DFT results

* Sc3GaO [P6_3/mmc, No. 194]: r²SCAN interband ε_2 averaged over 800–2500 nm 24
* Mg2Pd3Zn2 [Cmmm, No. 65]: r²SCAN interband ε_2 averaged over 800–2500 nm 31
* Pd4Au4Bi [I4/mmm, No. 139]: r²SCAN interband ε_2 averaged over 800–2500 nm 51
* Pd4Au4In [I4/mmm, No. 139]: r²SCAN interband ε_2 averaged over 800–2500 nm 17
* HfZrIr2 [Cmcm]: r²SCAN interband ε_2 averaged over 800–2500 nm 29
* Au5Zn3 [Immm]: r²SCAN interband ε_2 averaged over 800–2500 nm 27
* TiIr3Zn2 [Cmmm, No. 65]: r²SCAN interband ε_2 averaged over 800–2500 nm 20
* CaAg2Au10 [Fmmm, No. 69]: r²SCAN interband ε_2 averaged over 800–2500 nm 45
* Zr3NiBi [P21/m]: r²SCAN interband ε_2 averaged over 800–2500 nm 40
* Pt6ZnGa [P4/mmm, No. 123]: r²SCAN interband ε_2 averaged over 800–2500 nm 29
* Hf3NiPdAuAl3 [P-6, No. 174]: r²SCAN interband ε_2 averaged over 800–2500 nm 35
* Ca2Pd4SbAs3 [P-4m2, No. 115]: r²SCAN interband ε_2 averaged over 800–2500 nm 37
* Ag6ZnIn2 [P4_2/mnm, No. 136]: r²SCAN interband ε_2 averaged over 800–2500 nm 22
* YCu2Al5 [Immm, No. 71]: r²SCAN interband ε_2 averaged over 800–2500 nm 37
* Ca3Ga2Ge2 [C2/m]: r²SCAN interband ε_2 averaged over 800–2500 nm 11
* BaAlSn2 [Cmcm]: r²SCAN interband ε_2 averaged over 800–2500 nm 19
* BaMgNiGa2 [P4/mmm, No. 123]: r²SCAN interband ε_2 averaged over 800–2500 nm 21
* Ta4GeB2As [P-6m2, No. 187]: r²SCAN interband ε_2 averaged over 800–2500 nm 28
* LaNi2Sb2 [P4/nmm, No. 129]: r²SCAN interband ε_2 averaged over 800–2500 nm 30
* In4BiTe2 [C2/m]: r2SCAN+rVV10 interband ε_2 averaged over 800–2500 nm 30
* Mg2AgAu5 [Pbam, No. 55]: r²SCAN interband ε_2 averaged over 800–2500 nm 21
* YRuAl4 [Pmma, No. 51]: r²SCAN interband ε_2 averaged over 800–2500 nm 21
* Pd2Au3Al2 [C2/m, No. 12]: r²SCAN interband ε_2 averaged over 800–2500 nm 30
* Ca2YScTe4 [P2/m]: r2SCAN+rVV10 interband ε_2 averaged over 800–2500 nm 3.5